First-principles data

Crystal, Symmetry, Method, Remark, Result
BaPd4Sn4, I4/m, DFT-r2SCAN, -, bulk modulus 84 GPa
Fd-3m YPt2(111) on a R3m InSe(0001) substrate, -, r2SCAN+rVV10, this method failed a lab check: work of separation, work of separation 1.47 J/m²
MgIn3Ga3, R-3, DFT-r2SCAN, -, mean Bader basin volume (Mg) 7.7 Å³; mean Bader basin volume (In) 25.9 Å³; mean Bader basin volume (Ga) 22.2 Å³
HfNb2Mo2, Cmcm, DFT-r2SCAN, -, states at the Fermi level per eV per atom of its element (Hf 5d) 0.88; states at the Fermi level per eV per atom of its element (Nb 4d) 0.80; states at the Fermi level per eV per atom of its element (Mo 4d) 1.09